Simulation summary

| Formula | Space group | System | Functional | Remark | Result |
|---|---|---|---|---|---|
| orthorhombic MnPt2 | Immm, orthorhombic | keeping the VPt2 lattice | PET-OMat-S (machine-learned potential) | - | softest optical mode frequency at q = 0 (negative if unstable) 93.53 1/cm |
| Mg2Co2Si | P4/mbm | - | GGA-PBEsol | - | softest optical mode frequency at q = 0 (negative if unstable) 127.3 1/cm |
| NbIrCo | P63/mmc | at 4 GPa | HSE | - | softest optical mode frequency at q = 0 (negative if unstable) 127.3 1/cm |
| rhombohedral magnesium germanium nitride | R3m, rhombohedral | - | GGA-PBEsol | - | softest optical mode frequency at q = 0 (negative if unstable) 150.7 1/cm |
| trigonal cesium hexafluorotitanate | P-3m1, trigonal | keeping the Cs2HfF6 lattice | GGA-PBEsol | - | softest optical mode frequency at q = 0 (negative if unstable) 42.49 1/cm; orientationally averaged electronic relative permittivity εr,∞ 2.392; long-wavelength refractive index n∞ averaged over polarisation directions 1.547 |
| tetragonal K2NaLiS2 | P-4m2, tetragonal | - | GGA-PBEsol | - | softest optical mode frequency at q = 0 (negative if unstable) 94.95 1/cm; average lattice thermal conductivity at room temperature 1.421 W/m-K; κL perpendicular to c at room temperature 1.382 W/m-K; κL along the c axis at room temperature 1.498 W/m-K; Tr(κL)/3 at room temperature with zero isotopic mass variance 1.424 W/m-K; orientationally averaged electronic relative permittivity εr,∞ 3.650 |
| Fe6ZnGe | P4/mmm | - | r²SCAN | - | softest optical mode frequency at q = 0 (negative if unstable) 153.8 1/cm |
| monoclinic Al2Se2ClBr | Cm, monoclinic | keeping the Al2Te2ClBr lattice | r2SCAN+D3(BJ) | - | softest optical mode frequency at q = 0 (negative if unstable) 44.05 1/cm |
| cubic Cu3BiS4 | P-43m, cubic | - | DFT-LDA | - | softest optical mode frequency at q = 0 (negative if unstable) 50.27 1/cm |
| orthorhombic manganese tetraboride | Pnnm, orthorhombic | - | GGA-PBEsol | - | softest optical mode frequency at q = 0 (negative if unstable) 278.3 1/cm |
| rhombohedral ordered Sn0.3Ge0.1Si0.6 | R3m, rhombohedral | - | GFN1-xTB (tight binding) | - | softest optical mode frequency at q = 0 (negative if unstable) 30.24 1/cm |
| monoclinic RbKLiAs | P21/m, monoclinic | - | GGA-PBEsol | - | softest optical mode frequency at q = 0 (negative if unstable) 53.34 1/cm |
| α-molybdenum monoboride | - | (100) in-plane biaxial strain of -0.8% | r²SCAN | - | softest optical mode frequency at q = 0 (negative if unstable) 167.0 1/cm |
| trigonal HgZn7S6Te2 | P3m1, trigonal | (0001) in-plane biaxial strain of +3% | r²SCAN | - | softest optical mode frequency at q = 0 (negative if unstable) 21.64 1/cm; average lattice thermal conductivity at room temperature 2.660 W/m-K; κL perpendicular to c at room temperature 3.214 W/m-K; Tr(κL)/3 at room temperature with zero isotopic mass variance 2.716 W/m-K |
| tetragonal Sc2HfInC | P4/mmm, tetragonal | - | HSE | - | softest optical mode frequency at q = 0 (negative if unstable) 126.0 1/cm |
| cubic IrAg7 | Fm-3m, cubic | (001) in-plane biaxial strain of +1.5% | GGA-PBEsol | - | softest optical mode frequency at q = 0 (negative if unstable) 72.27 1/cm |
| orthorhombic GaAl2As3 | C222, orthorhombic | - | GFN1-xTB (tight binding) | - | softest optical mode frequency at q = 0 (negative if unstable) 55.67 1/cm |
| Ti3Te2 | I4/mmm | - | HSE06+D3(BJ) | - | softest optical mode frequency at q = 0 (negative if unstable) 77.35 1/cm |
| trigonal In3GaAl2N6 | P3m1, trigonal | (0001) in-plane biaxial strain of +1.2% | GGA-PBEsol | - | softest optical mode frequency at q = 0 (negative if unstable) 54.86 1/cm |
| half-Heusler TiIrAs | F-43m | at 2 GPa | SevenNet-0 (machine-learned potential) | - | softest optical mode frequency at q = 0 (negative if unstable) 147.4 1/cm |
| orthorhombic TaNb4Mo | Cmmm, orthorhombic | uniaxial ε_[100] = +2%, ε⊥ = 0 | PET-OMAD-S (machine-learned potential) | - | softest optical mode frequency at q = 0 (negative if unstable) 106.0 1/cm |
| YHfGe | P4/nmm | - | GGA-PBEsol | - | softest optical mode frequency at q = 0 (negative if unstable) 102.6 1/cm |
| rhombohedral Mg2LaTaO6 | R-3, rhombohedral | - | GGA-PBEsol | - | softest optical mode frequency at q = 0 (negative if unstable) 74.16 1/cm; orientationally averaged electronic relative permittivity εr,∞ 4.347; long-wavelength refractive index n∞ averaged over polarisation directions 2.085; ne − no 0.055 |
| orthorhombic Ca2MoCuN2 | Pmmm, orthorhombic | - | GGA-PBEsol | doubtful: it relaxed to a cell whose proportions differ from the given one's by over 8% | softest optical mode frequency at q = 0 (negative if unstable) 48.97 1/cm |